- Ga<sub>2</sub>InZr<sub>5</sub> (space group I4/mcm, tetragonal): r2SCAN meta-GGA quadrupole coupling size (Ga) 17.2 MHz, highest NQR line (Ga) 9.68 MHz
- Ni2RhAl3 (space group P4/mmm): r2SCAN meta-GGA (remark: metallic, and in good metals electrons carry most of the heat) electronic thermal conductivity by Wiedemann Franz at 300 K 87 W/(m K), bulk over shear modulus 2.04, longitudinal sound speed 6.78 km/s, transverse sound speed 3.69 km/s, mean sound speed 4.12 km/s, Debye temperature 532 K, minimum lattice thermal conductivity 1.5 W/(m K)
- InCl<sub>2</sub>F (space group Immm, orthorhombic): r2SCAN+rVV10 electron mass (along a) 0.32 m_e, electron mass (along c) 0.52 m_e, electron mass (along b) 0.53 m_e
- Bi<sub>4</sub>CaO<sub>9</sub> (space group P2/c, monoclinic), valence-band holes: HSE06 + spin-orbit coupling Seebeck coefficient at 900 K (doping 1e+18 per cm³) 775 μV/K, Seebeck coefficient at 900 K (doping 1e+19 per cm³) 577 μV/K, Seebeck coefficient at 900 K (doping 1e+20 per cm³) 379 μV/K, Seebeck coefficient at 900 K (doping 1e+21 per cm³) 185 μV/K
- rubidium monouranate (Rb<sub>2</sub>UO<sub>4</sub>) (space group I4/mmm, tetragonal): r2SCAN meta-GGA field gradient Vzz (Rb) -1.73 ×10²¹ V/m², field gradient's asymmetry (Rb) 0.00, quadrupole coupling size (Rb) 5.58 MHz, highest NQR line (Rb) 2.79 MHz, field gradient Vzz (U) 37.5 ×10²¹ V/m², field gradient's asymmetry (U) 0.00
- Sn<sub>2</sub>InSr<sub>8</sub> (space group C2/m, monoclinic): r2SCAN meta-GGA states at Fermi level with spin-orbit coupling 0.36 per eV per atom
- BaPbSe2 (space group P4/mmm): r2SCAN meta-GGA lowest optical phonon at the zone centre (negative if imaginary) -71.99 cm⁻¹, mean electronic relative permittivity 9.690, long-wavelength refractive index (mean over directions) 3.113
- Sn<sub>2</sub>Ca<sub>5</sub>Sb<sub>6</sub> (space group Pbam, orthorhombic), 119Sn Mössbauer spectrum: r2SCAN+rVV10 isomer shift against CaSnO3 or SnO2 (Sn) 1.87 mm/s, quadrupole splitting (Sn) 0.09 mm/s, field gradient Vzz (Sn) -1.04 ×10²¹ V/m², field gradient's asymmetry (Sn) 0.76
- Mg<sub>2</sub>TeSe (space group R3m, rhombohedral), In atom occupying a Mg lattice site: r2SCAN+rVV10, against HSE06's band edges defect's donor level, below the conduction-band bottom 0.74 eV, defect's deepest level, from the nearer band edge 0.74 eV
- Cu2CdGeTeS3 (space group Cm): r2SCAN meta-GGA bulk modulus 68 GPa
- Ga<sub>4</sub>Sr<sub>3</sub>(011) (space group Immm, orthorhombic), top layer half a plane of Sr, then Sr and Ga: r2SCAN meta-GGA surface energy 0.8 J/m²
- CuCoMg<sub>2</sub>Sb<sub>2</sub> (space group P-4m2, tetragonal): r2SCAN+rVV10 magnetic moment 0.0 μB per atom
- Nb<sub>2</sub>CaLiO<sub>6</sub>F (space group I-4m2, tetragonal): r2SCAN meta-GGA hole mass (in the ab plane) 0.95 m_e
- Al<sub>3</sub>Ga<sub>2</sub>IrSc<sub>3</sub> (space group P-62m, hexagonal): SCAN density of states within about 0.2 eV of the Fermi level 0.347 states/eV per atom
- NbTiO<sub>4</sub> (space group C2/c, monoclinic): r2SCAN+U energy above competing phases 68 meV/atom
- Sc2HfCo3 (space group P4/mmm): r2SCAN meta-GGA field gradient Vzz (Sc) -0.31 ×10²¹ V/m², field gradient's asymmetry (Sc) 0.00, quadrupole coupling size (Sc) 1.67 MHz, highest NQR line (Sc) 0.359 MHz, field gradient Vzz (Hf) 3.90 ×10²¹ V/m², field gradient's asymmetry (Hf) 0.00